Simulation summary

At the r²SCAN level, SrTa₂Ir₂ in I4/mmm shows an absolute value of eQV_zz/h at the tantalum nucleus of 1966 MHz and a highest-frequency Ta NQR line of 421 MHz.
According to HSE06, F-site S (S_F) in YSnF₇ in P2₁/c (Wyckoff position 4e at (0.02, 0.74, 0.95)) (remark: further charges may be stable) has a charge-state transition level (3+/2+) referenced to the VBM of 1.91 eV, a charge-state transition level (3+/2+) under the CBM of 5.75 eV, a charge-state transition level (2+/+) referenced to the VBM of 2.80 eV, a charge-state transition level (2+/+) under the CBM of 4.87 eV, a charge-state transition level (+/0) referenced to the VBM of 3.48 eV and a donor ionization energy (+/0) of 4.19 eV.